formula, symmetry, functional, result
ZrCoRuGa, F-43m, r2SCAN, stiffness coefficient c11 288 GPa; stiffness coefficient c12 105 GPa; stiffness coefficient c44 96.7 GPa
PdRhTiSe4, "Cm, No. 8", r2SCAN, stiffness coefficient c11 112 GPa; stiffness coefficient c12 50.9 GPa; stiffness coefficient c13 66.4 GPa; stiffness coefficient c22 140 GPa; stiffness coefficient c23 69.0 GPa; stiffness coefficient c33 136 GPa
ScMg2Ni9, "R-3m, No. 166", r2SCAN, stiffness coefficient c11 262 GPa; stiffness coefficient c12 112 GPa; stiffness coefficient c13 90.5 GPa; stiffness coefficient c33 287 GPa; stiffness coefficient c44 66.2 GPa; stiffness coefficient c14 11.3 GPa
NbNiP2, "Pnma, No. 62", r2SCAN, stiffness coefficient c11 286 GPa; stiffness coefficient c12 110 GPa; stiffness coefficient c13 118 GPa; stiffness coefficient c22 371 GPa; stiffness coefficient c23 130 GPa; stiffness coefficient c33 293 GPa
Y2CoC, "Immm, No. 71", r2SCAN+rVV10, stiffness coefficient c44 37.9 GPa; stiffness coefficient c55 44.1 GPa; stiffness coefficient c66 21.7 GPa
Ba2CaAl2Sb4, "C2/m, No. 12", r2SCAN+rVV10, stiffness coefficient c11 60.8 GPa; stiffness coefficient c12 17.6 GPa; stiffness coefficient c13 20.5 GPa; stiffness coefficient c22 80.4 GPa; stiffness coefficient c23 26.9 GPa; stiffness coefficient c33 71.0 GPa
Sr2SnSeS3, "Ama2, No. 40", r2SCAN+rVV10, stiffness coefficient c11 52.9 GPa; stiffness coefficient c12 24.0 GPa; stiffness coefficient c13 32.2 GPa; stiffness coefficient c22 47.0 GPa; stiffness coefficient c23 12.6 GPa; stiffness coefficient c33 76.6 GPa
Ca5ZnO6, "C2/m, No. 12", r2SCAN, stiffness coefficient c44 63.6 GPa; stiffness coefficient c55 69.4 GPa; stiffness coefficient c66 69.0 GPa; stiffness coefficient c15 5.6 GPa; stiffness coefficient c25 -9.0 GPa; stiffness coefficient c35 -0.8 GPa
C10H12N2O7, "P1, No. 1", r2SCAN+rVV10, stiffness coefficient c44 11.9 GPa; stiffness coefficient c55 21.4 GPa; stiffness coefficient c66 11.0 GPa; stiffness coefficient c14 2.2 GPa; stiffness coefficient c15 -15.5 GPa; stiffness coefficient c16 -3.5 GPa
C10H8CoN8O2, P-1, r2SCAN+rVV10, stiffness coefficient c24 14.5 GPa; stiffness coefficient c25 1.0 GPa; stiffness coefficient c26 10.1 GPa; stiffness coefficient c34 8.0 GPa; stiffness coefficient c35 1.5 GPa; stiffness coefficient c36 1.7 GPa
C14H34N4O4, "P-1, No. 2", r2SCAN+rVV10, stiffness coefficient c24 14.0 GPa; stiffness coefficient c25 8.3 GPa; stiffness coefficient c26 11.6 GPa; stiffness coefficient c34 3.6 GPa; stiffness coefficient c35 1.0 GPa; stiffness coefficient c36 3.8 GPa
Pd2Si, "I4/mmm, No. 139", r2SCAN, stiffness coefficient c11 233 GPa; stiffness coefficient c12 168 GPa; stiffness coefficient c13 152 GPa; stiffness coefficient c33 190 GPa; stiffness coefficient c44 49.1 GPa; stiffness coefficient c66 81.8 GPa
MgIr2Ga, "P4/mmm, No. 123", r2SCAN, stiffness coefficient c11 360 GPa; stiffness coefficient c12 119 GPa; stiffness coefficient c13 144 GPa; stiffness coefficient c33 334 GPa; stiffness coefficient c44 120 GPa; stiffness coefficient c66 96.4 GPa
Tl3Sr2PaS6, "C2/m, No. 12", r2SCAN+rVV10, stiffness coefficient c46 9.5 GPa
Sr2Ag3Sn, "Pmc2_1, No. 26", r2SCAN, stiffness coefficient c44 18.8 GPa; stiffness coefficient c55 11.8 GPa; stiffness coefficient c66 19.7 GPa
Ba2NiP2, "C2/m, No. 12", r2SCAN+rVV10, stiffness coefficient c11 101 GPa; stiffness coefficient c12 31.3 GPa; stiffness coefficient c13 42.3 GPa; stiffness coefficient c22 108 GPa; stiffness coefficient c23 30.2 GPa; stiffness coefficient c33 99.0 GPa
Fe(SCN)2, "C2/m, No. 12", r2SCAN+rVV10, stiffness coefficient c44 10.9 GPa; stiffness coefficient c55 3.8 GPa; stiffness coefficient c66 15.8 GPa; stiffness coefficient c15 0.8 GPa; stiffness coefficient c25 0.8 GPa; stiffness coefficient c35 0.7 GPa
Pd3Cu2Ag2, "C2/m, No. 12", r2SCAN, stiffness coefficient c44 76.5 GPa; stiffness coefficient c55 45.0 GPa; stiffness coefficient c66 52.9 GPa; stiffness coefficient c15 -26.5 GPa; stiffness coefficient c25 -5.4 GPa; stiffness coefficient c35 33.6 GPa
Er4Ni2InGe4, "C2/m, No. 12", r2SCAN, stiffness coefficient c46 6.2 GPa
Sr2AgZn3Ge4, "P-4m2, No. 115", r2SCAN, stiffness coefficient c11 100 GPa; stiffness coefficient c12 41.0 GPa; stiffness coefficient c13 49.0 GPa; stiffness coefficient c33 111 GPa; stiffness coefficient c44 37.8 GPa; stiffness coefficient c66 33.6 GPa
MgMn3TiO8, C2/m, r2SCAN+U, stiffness coefficient c46 2.2 GPa
BaCaAuZn, "Amm2, No. 38", r2SCAN, stiffness coefficient c11 55.6 GPa; stiffness coefficient c12 24.5 GPa; stiffness coefficient c13 27.3 GPa; stiffness coefficient c22 42.6 GPa; stiffness coefficient c23 24.4 GPa; stiffness coefficient c33 31.0 GPa
BaSrCuO3, Imm2, r2SCAN, stiffness coefficient c11 148 GPa; stiffness coefficient c12 58.0 GPa; stiffness coefficient c13 60.6 GPa; stiffness coefficient c22 173 GPa; stiffness coefficient c23 73.6 GPa; stiffness coefficient c33 183 GPa
BaZnCr2O8, R-3, r2SCAN, stiffness coefficient c11 111 GPa; stiffness coefficient c12 35.4 GPa; stiffness coefficient c13 38.9 GPa; stiffness coefficient c33 67.1 GPa; stiffness coefficient c44 35.9 GPa; stiffness coefficient c14 11.1 GPa
C12H8Cu2N4S3, "P2/c, No. 13", r2SCAN+rVV10, stiffness coefficient c44 4.3 GPa; stiffness coefficient c55 8.8 GPa; stiffness coefficient c66 5.0 GPa; stiffness coefficient c15 -4.9 GPa; stiffness coefficient c25 -1.2 GPa; stiffness coefficient c35 -1.8 GPa
Mn3TeO8, "P1, No. 1", r2SCAN+U, stiffness coefficient c44 90.6 GPa; stiffness coefficient c55 82.9 GPa; stiffness coefficient c66 105 GPa; stiffness coefficient c14 -2.5 GPa; stiffness coefficient c15 -23.3 GPa; stiffness coefficient c16 -23.6 GPa
C13H18N2O7, "P1, No. 1", r2SCAN+rVV10, stiffness coefficient c44 8.7 GPa; stiffness coefficient c55 12.8 GPa; stiffness coefficient c66 5.7 GPa; stiffness coefficient c14 -0.8 GPa; stiffness coefficient c15 -8.5 GPa; stiffness coefficient c16 0.1 GPa
BaPbSi2O6, "Cmcm, No. 63", r2SCAN, stiffness coefficient c11 152 GPa; stiffness coefficient c12 23.1 GPa; stiffness coefficient c13 34.1 GPa; stiffness coefficient c22 120 GPa; stiffness coefficient c23 25.2 GPa; stiffness coefficient c33 188 GPa
KErO2, "R-3m, No. 166", r2SCAN, stiffness coefficient c11 218 GPa; stiffness coefficient c12 58.4 GPa; stiffness coefficient c13 38.5 GPa; stiffness coefficient c33 158 GPa; stiffness coefficient c44 39.4 GPa; stiffness coefficient c14 6.2 GPa
LaCoGa2, Cmcm, r2SCAN, stiffness coefficient c11 160 GPa; stiffness coefficient c12 72.3 GPa; stiffness coefficient c13 93.3 GPa; stiffness coefficient c22 70.4 GPa; stiffness coefficient c23 66.9 GPa; stiffness coefficient c33 113 GPa
Fe5Ni, "Cmmm, No. 65", r2SCAN, stiffness coefficient c11 237 GPa; stiffness coefficient c12 151 GPa; stiffness coefficient c13 172 GPa; stiffness coefficient c22 300 GPa; stiffness coefficient c23 83.5 GPa; stiffness coefficient c33 316 GPa
Cu3GaAl2Se6, "C2, No. 5", r2SCAN, stiffness coefficient c44 43.6 GPa; stiffness coefficient c55 20.4 GPa; stiffness coefficient c66 43.6 GPa; stiffness coefficient c15 -0.1 GPa; stiffness coefficient c25 0.0 GPa; stiffness coefficient c35 0.1 GPa